formula & symmetry & system & experimental value & method & result \\
\hline
Ga$_{4}$Co$_{9}$Nd & #140 & - & - & r²SCAN & energy above the convex hull 56 meV/atom; DOS(E$_{F}$) 0.84 per eV per atom; band-structure Sommerfeld coefficient γ$_{band}$ 27.6 mJ/(mol K²); density ρ 8.46 g/cm^3; net non-4f magnetic moment 13.75 μB per formula unit \\
RhAgCu$_{2}$ & #25 & - & - & PBEsol+DMFT & Sommerfeld coefficient 8.908 mJ/(mol K²) \\
Sc$_{3}$Au$_{2}$In & #123 & - & - & r²SCAN & energy above the convex hull 17 meV/atom; cohesive energy E$_{c}$ 4.30 eV/atom; DOS(E$_{F}$) 0.69 per eV per atom; band-structure Sommerfeld coefficient γ$_{band}$ 9.72 mJ/(mol K²); density ρ 8.73 g/cm^3; spin-orbit-corrected formation energy per atom -0.772 eV/atom \\
V3Co2PN & Fd-3m & - & - & r2SCAN, harmonic & r2SCAN ratio of the top to the bottom of the first phonon gap (1 if gapless) 1.1; zero-point energy (ZPE) calculated with r2SCAN 56.8 meV/atom; lattice vibrational entropy (r2SCAN, T = 298 K) 140.0 J/(mol K); volumetric heat capacity at 298 K in the harmonic approximation (r2SCAN) 3.25 MJ/(m³·K) \\
Mg$_{5}$Ir$_{2}$AgIn$_{2}$ & #127 & - & - & r²SCAN & energy above the convex hull 100 meV/atom; cohesive energy E$_{c}$ 3.29 eV/atom; DOS(E$_{F}$) 0.28 per eV per atom; band-structure Sommerfeld coefficient γ$_{band}$ 6.6 mJ/(mol K²); density ρ 7.40 g/cm^3; spin-orbit-corrected formation energy per atom -0.233 eV/atom \\
Ti$_{2}$Pd$_{4}$Pt & #12 & - & - & r²SCAN & energy above the convex hull 54 meV/atom; cohesive energy E$_{c}$ 5.18 eV/atom; DOS(E$_{F}$) 0.43 per eV per atom; band-structure Sommerfeld coefficient γ$_{band}$ 7.07 mJ/(mol K²); density ρ 11.34 g/cm^3; spin-orbit-corrected formation energy per atom -0.681 eV/atom \\
Mg$_{8}$Pt$_{2}$In & #12 & - & - & r²SCAN & energy above the convex hull 20 meV/atom; cohesive energy E$_{c}$ 2.96 eV/atom; DOS(E$_{F}$) 0.31 per eV per atom; band-structure Sommerfeld coefficient γ$_{band}$ 8.1 mJ/(mol K²); density ρ 5.33 g/cm^3; spin-orbit-corrected formation energy per atom -0.453 eV/atom \\
(100)-oriented BaNi$_{2}$SnSb surface & #129 & 4.5 Å film & - & PBEsol+DMFT & Sommerfeld coefficient 17.430 mJ/(mol K²) \\
WMo$_{2}$Ni & #139 & - & - & PBEsol+DMFT & Sommerfeld coefficient 9.800 mJ/(mol K²) \\
ScHfAs$_{2}$ & #141 & - & - & r²SCAN & energy above the convex hull 14 meV/atom; cohesive energy E$_{c}$ 5.40 eV/atom; DOS(E$_{F}$) 0.38 per eV per atom; band-structure Sommerfeld coefficient γ$_{band}$ 3.56 mJ/(mol K²); density ρ 7.76 g/cm^3; spin-orbit-corrected formation energy per atom -1.369 eV/atom \\
CaMgZnAl & #216 & - & - & r²SCAN & energy above the convex hull 112 meV/atom; cohesive energy E$_{c}$ 2.36 eV/atom; DOS(E$_{F}$) 0.27 per eV per atom; band-structure Sommerfeld coefficient γ$_{band}$ 2.52 mJ/(mol K²); density ρ 3.08 g/cm^3 \\
Ca$_{6}$NbO$_{8}$ & #225 & - & - & r²SCAN & C$_{V}$,m at 50 K 27 J/(mol K); C$_{V}$,m at 100 K 117 J/(mol K); C$_{V}$,m at 200 K 253 J/(mol K); C$_{V}$,m at 298 K 309 J/(mol K); C$_{V}$,m at 600 K 356 J/(mol K); C$_{V}$,m at 1000 K 368 J/(mol K) \\
Ti$_{3}$VTe$_{6}$ & #148 & - & - & r2SCAN+rVV10 & energy above the convex hull 4 meV/atom; cohesive energy E$_{c}$ 4.29 eV/atom; DOS(E$_{F}$) 0.35 per eV per atom; band-structure Sommerfeld coefficient γ$_{band}$ 8.1 mJ/(mol K²); density ρ 6.28 g/cm^3; spin-orbit-corrected formation energy per atom -0.811 eV/atom \\
Fe$_{4}$RhPt & #216 & - & - & r²SCAN & energy above the convex hull 135 meV/atom; cohesive energy E$_{c}$ 5.05 eV/atom; DOS(E$_{F}$) 0.48 per eV per atom; band-structure Sommerfeld coefficient γ$_{band}$ 6.72 mJ/(mol K²); density ρ 11.27 g/cm^3; spin-orbit-corrected formation energy per atom -0.084 eV/atom \\
PdTe2 & P-3m1 & - & heat capacity 76.6 J/(mol K) (merenskyite, 298.15 K) & r2SCAN+rVV10 & C$_{V}$,m at 50 K 33.9 J/(mol K); C$_{V}$,m at 100 K 58.2 J/(mol K); C$_{V}$,m at 200 K 69.9 J/(mol K); C$_{V}$,m at 298 K 72.6 J/(mol K); C$_{V}$,m at 600 K 74.4 J/(mol K); C$_{V}$,m at 1000 K 74.7 J/(mol K) \\
TaW$_{7}$ & #123 & - & - & r²SCAN & C$_{V}$,m at 50 K 45.6 J/(mol K); C$_{V}$,m at 100 K 127.2 J/(mol K); C$_{V}$,m at 200 K 176.8 J/(mol K); C$_{V}$,m at 298 K 188.8 J/(mol K); C$_{V}$,m at 600 K 196.8 J/(mol K); C$_{V}$,m at 1000 K 198.4 J/(mol K) \\